- AlFeRe$_2$ in Pmmm: r²SCAN (remark: another spin order may be lower) net moment 2.40 μB/formula unit
- TiFeZn4 in F-43m: r²SCAN net moment 0.50 μB/formula unit
- Ni$_2$ZrSi$_2$ in I4/mmm: r²SCAN net moment 0.00 μB/formula unit
- CdCl2-type NiCl2 in R-3m: HSEsol (remark: in its own antiferromagnetic order) net moment 0.00 μB/formula unit
- Ir$_2$MgCa$_4$ICl in I4/mcm: GGA-PBEsol net moment 0.00 μB/formula unit
- PrAu3Tl2 in P63/mmc: GGA-PBEsol (remark: 4f moments left out) net moment 0.00 μB/formula unit
- MnGe$_2$Te$_4$ in R$\bar{3}$m: r2SCAN+rVV10 net moment 0.00 μB/formula unit
- Ta$_6$BaO$_{16}$ in Amm2: r2SCANh net moment 0.00 μB/formula unit